{"compound": "GdTiO3Cl", "space_group": "C2/m", "method": "r²SCAN", "energy above hull [meV/atom]": 0.0, "cohesive energy [eV/atom]": 6.46, "density [g/cm³]": 5.23}
{"compound": "La4B2CI5", "space_group": "C2/m", "method": "r2SCAN+rVV10", "elastic constant (C46) [GPa]": -5.9}
{"compound": "barium gadolinium copper sulfide Ba2GdCu5S6", "space_group": "C2/m", "method": "r²SCAN", "electron density of states mass [m_e]": 1.5, "effective density of conduction states at 300 K [per cm³]": 4.7e+19, "distance to the next conduction band of its spin [eV]": 0.26, "hole mass [m_e]": 1.1, "hole density of states mass [m_e]": 1.3, "effective density of valence states at 300 K [per cm³]": 3.9e+19}
{"compound": "Pd3AuSb", "space_group": "C2/c", "method": "r²SCAN", "reflectance (450 nm) [%]": 48, "reflectance (550 nm) [%]": 55, "reflectance (633 nm) [%]": 59, "reflectance (650 nm) [%]": 60}